r²SCAN predicts that TeSeO4 (space group Cc) has a cell volume V (24 atoms) of 377.8 Å³.
PET-OMat-S+D3(BJ) (machine-learned potential) gives NaBeAs (space group P-6m2) a volume of the conventional unit cell of 54.55 Å³ and a number of atoms in the cell of 3.
r²SCAN+rVV10 predicts that ordered GeTe0.75S0.25 (space group P2/c) has a volume of the conventional unit cell (16 atoms) of 411.2 Å³.
r²SCAN gives InAl2GaAs2Sb2 (space group Cm) a unit-cell volume of 436.3 Å³ and a number of formula units Z of 2.
r²SCAN+rVV10 gives C4H9B5La2O15 (space group Cc) a unit cell volume of 1375 Å³ and a number of atoms in the cell of 140.
PBEsol predicts that Rb2TeI6 (space group Fm-3m) has a volume of the conventional unit cell (Z = 4) of 1526 Å³.
r²SCAN predicts that CdTe2 (space group Pa-3) has a volume of the unit cell (12 atoms) of 377.2 Å³.
PBEsol predicts that vanadium monoboride (space group P2_1/m) has a volume of the conventional unit cell (4 atoms) of 35.67 Å³.
PET-MAD-S 1.6 (machine-learned potential) predicts that MgZn3Ag2F10 (space group Cm) has a unit cell volume of 406.7 Å³, a number of atoms in the cell of 32 and a volume per atom of 12.71 Å³.
r²SCAN gives CaAsN (space group P2_1/m) a volume of the conventional unit cell (6 atoms) of 110.7 Å³ and a volume per atom of 18.45 Å³.
PBE gives perovskite-type Mn4C (space group Pm-3m) (remark: doubtful) a unit cell volume (Z = 1) of 53.68 Å³.
SevenNet-l3i5 (machine-learned potential) gives Hf3Pd (space group P4/mmm) a cell volume V (Z = 1) of 80.64 Å³.
PBEsol predicts that YBiV2O8 (space group I-4m2) has a volume of the unit cell (Z = 2) of 328.9 Å³.
PBE predicts that Mo4NiSiB2 (space group I4/mcm) has a volume of the conventional unit cell (32 atoms) of 386.6 Å³.
HSE06+D3 predicts that ZrSnS4 (space group Cm) has a conventional cell volume (Z = 4) of 567.0 Å³.
GFN1-xTB (tight binding) predicts that SiGe (space group P-6m2) has a unit cell volume of 92.72 Å³ and a number of formula units Z of 2.
r²SCAN+rVV10 predicts that Tl2InI5 (space group Cm) has a cell volume of 728.2 Å³ and a number of atoms in the cell of 16.
LAK gives RhPb (space group P6/mmm) a volume of the unit cell (Z = 3) of 136.0 Å³ and a volume per atom of 22.67 Å³.
PBEsol predicts that CsNaNiF6 (space group F-43m) has a volume of the conventional unit cell (Z = 4) of 600.0 Å³ and a volume per atom of 16.67 Å³.
rev-vdW-DF2 predicts that Ga3Al3N4Sb2 (space group P3m1) has a unit cell volume of 188.7 Å³ and a number of formula units Z of 1.
r²SCAN gives Ba2CaSi2O7 (space group P-421m) a unit-cell volume (Z = 2) of 396.2 Å³ and a volume per atom of 16.51 Å³.
PET-OMAD-S (machine-learned potential) gives Cs2SrZn2Se4 (space group C2/m) a volume of the unit cell (Z = 2) of 541.4 Å³.
rev-vdW-DF2 gives orthorhombic GeS (space group Pnma) a unit-cell volume (8 atoms) of 168.1 Å³.
LDA gives CaMgPd2O6 (space group Amm2) a unit cell volume of 203.1 Å³ and a number of atoms in the cell of 20.